Computed values

monoclinic zirconium(IV) oxide, (La$_{Zr}$–Sr$_{Zr}$) defect complex; hybrid DFT (HSE06) (remark: the host may rearrange around La_Zr–Sr_Zr(-1)); net spin moment at charge -1 0 μB
alpha-quartz SiO2 (P3221), Mg on Si's site next to interstitial H; hybrid DFT (HSE06) (remark: the host may rearrange around Mg_Si–H_i(+2)); net spin moment at charge +2 1 μB
monoclinic HfO2 (P21/c), N on O's site next to a vacancy of O; hybrid DFT (HSE06) (remark: the host may rearrange around N_O–v_O(+5)); net spin moment at charge +5 0 μB
zinc-blende GaP (F-43m), Be on Ga's site; hybrid DFT (HSE06); net spin moment at charge -1 0 μB
wurtzite gallium mononitride (P6$_{3}$mc, #186), (Be$_{Ga}$–O$_{N}$) defect complex; hybrid DFT (HSE06); net spin moment at charge 0 0 μB
wurtzite AlN (P63mc), Ge on Al's site next to a vacancy of N; hybrid DFT (HSE06); net spin moment at charge +3 1 μB; net spin moment at charge +2 0 μB; net spin moment at charge +1 1 μB; net spin moment at charge 0 0 μB; net spin moment at charge -2 0 μB
quartz-type germanium(IV) oxide, (Hf$_{Ge}$–H$_{i}$) defect complex; hybrid DFT (HSE06) (remark: the host may rearrange around Hf_Ge–H_i(-1)); net spin moment at charge -1 0 μB
diamond cubic elemental silicon, Si$_{i}$; hybrid DFT (HSE06); net spin moment at charge +2 0 μB; net spin moment at charge 0 0 μB; net spin moment at charge -1 1 μB
cubic yttrium sesquioxide (Ia$\bar{3}$, #206), V$_{Y}$; hybrid DFT (HSE06) (remark: the host may rearrange around v_Y(+1)); net spin moment at charge +1 2 μB
indium gallium zinc oxide (InGaZnO$_{4}$) (P2/m, #10), (Al$_{Zn}$–Ga$_{Zn}$) defect complex, an ordered alloy; hybrid DFT (HSE06); net spin moment at charge +2 0 μB
zincite (zinc monoxide), (Ag$_{Zn}$–S$_{O}$) defect complex; hybrid DFT (HSE06); net spin moment at charge +3 0 μB; net spin moment at charge 0 1 μB; net spin moment at charge -1 0 μB
zircon-type hafnium(IV) silicate, (V$_{Hf}$–H$_{i}$) defect complex; hybrid DFT (HSE06) (remark: the host may rearrange around v_Hf–H_i(+1)); net spin moment at charge +1 0 μB
beta-Ga2O3 (C2/m), N on O's site next to S on O's site; hybrid DFT (HSE06); net spin moment at charge +3 0 μB; net spin moment at charge +1 0 μB; net spin moment at charge -1 0 μB
2H-tungsten(IV) sulfide (P6$_{3}$/mmc, #194), (C$_{S}$–Mo$_{W}$) defect complex; hybrid DFT (HSE06); net spin moment at charge 0 0 μB; net spin moment at charge -1 1 μB; net spin moment at charge -2 0 μB